First-principles data

Y3ScO6 (space group Ia-3), As on O's site | r²SCAN, against HSE06's band edges | defect-related photoluminescence (PL) peak energy: 2.55 eV | classical barrier for nonradiative carrier capture: 1.70 eV
monoclinic Sn2PoSe6 (space group C2/m) | HSE06 hybrid DFT | theoretical smallest direct band-gap energy E_g,dir: 1.60 eV | theoretical band gap with SOC: 0.89 eV | theoretical direct gap E_g,dir with spin-orbit coupling included: 1.40 eV
rhombohedral aluminum carbide | r2SCAN meta-GGA | formation energy: -0.22 eV per atom; vs expt.: formation enthalpy -215.8 kJ/mol (298 K)
SrHfO3–PbSn0.5Ti0.5O3 heterointerface grown on Sr0.5Pb0.5Zr0.75Hf0.25O3(001) | a dielectric-dependent hybrid with spin–orbit coupling | VBO (SrHfO3 − PbSn0.5Ti0.5O3): -1.169 eV | theoretical energy gap of SrHfO3: 6.417 eV | theoretical energy gap of PbSn0.5Ti0.5O3: 2.931 eV
tetragonal Y2Si3O3N4 (space group P-42_1m), at 600 kelvin | r2SCAN meta-GGA | κ_lat: 2.6 W m⁻¹ K⁻¹ | lattice thermal conductivity κ_l in the absence of isotopic disorder: 2.6 W m⁻¹ K⁻¹ | polycrystalline lattice thermal conductivity (100 nm grain size): 2.3 W m⁻¹ K⁻¹ | lattice thermal diffusivity α_L: 0.86 mm²/s | ρc_v: 3.05 MJ/(m³ K) | specific-heat-weighted anharmonic phonon linewidth in percent of frequency: 4.7
cubic PuCoSb (space group F-43m) | r2SCAN meta-GGA | N_v at 300 K: 1.5e+19 cm⁻³ | spacing between the uppermost valence band and the next one of like spin: 0.00 eV | ΔE to VB top of opposite spin: 0.02 eV
tetragonal Sm2Pd2In (space group P4/mbm) | r2SCAN meta-GGA | ratio of absorption cross-section to particle volume for a small sphere suspended in water at wavelengths of 400 to 700 nm: 18 μm²/μm³ | ratio of absorption cross-section to particle volume for a small sphere suspended in water at wavelengths of 700 to 1350 nm: 6.8 μm²/μm³
tetragonal TiV4Ru5 (space group P4/mmm) | r2SCAN meta-GGA | titanium site moment: 0.08 μB
tetragonal ZrSiS (zirconium silicon sulfide) (space group P4/nmm) | r2SCAN meta-GGA | mean interband ε″ (800–2500 nm): 11
tetragonal BaLaS2F (space group P4/nmm), -1% (100) biaxial strain | HSE06 hybrid DFT | theoretical bandgap energy: 1.25 eV
cubic Fe7Co (space group Im-3m) | GGA-PBEsol | spin-resolved plasma frequency (majority channel): 4.9 eV | density of states at the Fermi energy in the majority spin channel: 0.69 per eV per atom | majority-spin electron–phonon coupling constant λ: 0.24 | transport e-ph coupling strength of majority-spin electrons: 0.29 | Drude plasma energy ħω_p in the minority-spin channel: 3.5 eV | Fermi-level DOS of minority-spin electrons: 0.29 per eV per atom
cubic ordered Ga0.25Al0.75N (space group P-43m), substitutional iron on the gallium site, defect formation energy minimized over growth conditions | r²SCAN with HSE06 band edges | ΔH_f (E_F = E_VBM + E_g/2): 1.42 eV
monoclinic La4GeSbSe2 (space group P2/m) | r²SCAN+rVV10 | average net Bader charge per La atom: 1.59 e | average net Bader charge per Ge atom: -1.88 e | average net Bader charge per Sb atom: -1.64 e | average net Bader charge per Se atom: -1.42 e
orthorhombic Te2SO7 (space group Pmn2_1), negative charge carriers (e⁻) | r²SCAN with spin–orbit coupling | absolute Seebeck coefficient S(T = 600 K) at doping level N = 1e+18 cm⁻³: -742 μV/K | absolute Seebeck coefficient S(T = 600 K) at doping level N = 1e+19 cm⁻³: -544 μV/K | absolute Seebeck coefficient S(T = 600 K) at doping level N = 1e+20 cm⁻³: -346 μV/K | absolute Seebeck coefficient S(T = 600 K) at doping level N = 1e+21 cm⁻³: -155 μV/K
orthorhombic Cd2HgSSe2 (space group Cmc2_1) | GGA-PBEsol | frequency of the lowest Γ-point optical mode (negative values denote imaginary frequencies): 27.77 cm^-1
NASICON-type CaHf4(PO4)6 | r2SCAN meta-GGA | average net Bader charge per Ca atom: 1.71 e | average net Bader charge per Hf atom: 2.85 e | average net Bader charge per P atom: 3.92 e | average net Bader charge per O atom: -1.53 e